r2SCAN+rVV10 gives the (11$\bar{2}$) facet of K$_{2}$WO$_{4}$ [C2/m] a surface formation energy of 0.4 J m⁻². vdW-DF-cx gives the (11$\bar{2}$0) facet of ordered In$_{0.5}$Ga$_{0.5}$P [P3m1] (t$_{film}$ = 6.0 Å) (remark: doubtful: it includes the strain energy of another functional's geometry) a surface formation energy of 0.8 J m⁻². DFT (r2SCAN) gives the (110) facet of UNiSi$_{2}$ [Cmcm] a surface formation energy of 1.7 J m⁻². DFT (r2SCAN) gives the (11$\bar{2}$0) facet of Pb$_{6}$SiO$_{8}$ [P6$_{3}$mc] a surface formation energy of 0.2 J m⁻². r2SCAN+rVV10 predicts that the (100) facet of ZrSe$_{3}$ [P2$_{1}$/m] (top layer Se, then Se and Zr) has a surface formation energy of 0.4 J m⁻². r2SCAN+rVV10 predicts that the (100) facet of BiIn$_{3}$Te$_{4}$ [I4/mmm] has a surface formation energy of 0.4 J m⁻². PET-OMat-S (machine-learned potential) gives the (100) surface of CaNi2Cu4 [I4/mmm] (9.3 Å film) a surface formation energy of 1.4 J m⁻². DFT (r2SCAN) gives the (10$\bar{1}$) facet of Cu$_{2}$InAlSe$_{3}$S [P1] a surface formation energy of 0.5 J m⁻². DFT (PBEsol) gives the (010) facet of Ta$_{3}$O$_{7}$F [Cmmm] (t$_{film}$ = 10.7 Å) a surface formation energy of 1.2 J m⁻². HISS gives the (010) facet of Ru$_{3}$CuAl$_{8}$ [Immm] (t$_{film}$ = 4.2 Å) (remark: doubtful: it includes the strain energy of another functional's geometry) a surface formation energy of 1.8 J m⁻². SevenNet-0 (machine-learned potential) predicts that the (100) facet of Hf$_{2}$PdCu$_{2}$ [P4/mbm] (t$_{film}$ = 10.2 Å) has a surface formation energy of 1.7 J m⁻². DFT (r2SCAN) predicts that the (221) facet of L12 Pt$_{3}$Ga has a surface formation energy of 1.7 J m⁻². DFT (r2SCAN) gives the (110) surface of ErGa [Cmcm] (ending in Er over Ga) a surface formation energy of 1.6 J m⁻². hybrid DFT (HSE06) predicts that the (11-20) surface of ZnGa4As4S [R3m] (4.0 Å film) has a surface formation energy of 0.5 J m⁻². r2SCAN+U predicts that the (100) facet of brownmillerite-type Ca$_{2}$FeGaO$_{5}$ (top layer 2 O, then O) has a surface formation energy of 1.3 J m⁻². DFT (r2SCAN) predicts that the (100) facet of ZnCl$_{2}$ [I$\bar{4}$2d] has a surface formation energy of 0.3 J m⁻². DFT (r2SCAN) predicts that the (01$\bar{1}$5) facet of delafossite CuInO$_{2}$ [R$\bar{3}$m] (top layer a half layer of Cu, then InO$_{2}$) has a surface formation energy of 1.1 J m⁻². r2SCAN+U gives the (110) surface of Bi2Fe4O9 [Pbam] a surface formation energy of 1.0 J m⁻². DFT (r2SCAN) predicts that the (1$\bar{1}$0) facet of Cs$_{12}$TiSn$_{3}$Te$_{12}$ [P1] has a surface formation energy of 0.2 J m⁻². MACE-MPA-0 (machine-learned potential) gives the (10-10) surface of Sc3PtGa2Al3 [P-62m] (17.3 Å film) a surface formation energy of 1.4 J m⁻². DFT (r2SCAN) predicts that the (103) facet of Ti$_{3}$Mn$_{2}$Rh [P4/mmm] has a surface formation energy of 2.1 J m⁻². DFT (r2SCAN) predicts that the (111) facet of double perovskite Ba$_{2}$InNbO$_{6}$ (top layer a half layer of In, then BaO$_{3}$) has a surface formation energy of 1.6 J m⁻². DFT (PBEsol) predicts that the (001) facet of Fe$_{4}$CoB$_{3}$ [I4/mcm] has a surface formation energy of 3.2 J m⁻². DFT (r2SCAN) predicts that the (011) facet of K$_{2}$SnS$_{3}$ [Pnma] has a surface formation energy of 0.3 J m⁻². r2SCAN+rVV10 predicts that the (010) facet of Zn$_{2}$InBi$_{5}$ [Cm] has a surface formation energy of 0.4 J m⁻². DFT (r2SCAN) predicts that the (10$\bar{1}$0) facet of Mn$_{3}$Ir$_{4}$Ge [P$\bar{6}$m2] has a surface formation energy of 1.8 J m⁻². DFT (r2SCAN) gives the (114) facet of GaSi$_{2}$C$_{4}$P [I$\bar{4}$2m] (remark: may be polar) a surface formation energy of 3.1 J m⁻². r2SCAN+rVV10 gives the (010) facet of Ba$_{2}$BiAlS$_{5}$ [Cmc2$_{1}$] (top layer S, then S) a surface formation energy of 0.7 J m⁻². DFT (r2SCAN) predicts that the (02-21) surface of NbMnCo3Si [R3m] has a surface formation energy of 2.5 J m⁻². DFT (r2SCAN) gives the (10$\bar{1}$0) facet of SrIn$_{2}$As$_{2}$ [P6$_{3}$/mmc] a surface formation energy of 0.6 J m⁻². DFT (r2SCAN) predicts that the (111) facet of GaTaO$_{4}$ [C2/m] (top layer O, then TaO and Ga) has a surface formation energy of 0.7 J m⁻². DFT (r2SCAN) predicts that the (310) facet of Ti$_{3}$Si [P4$_{2}$/n] has a surface formation energy of 2.1 J m⁻².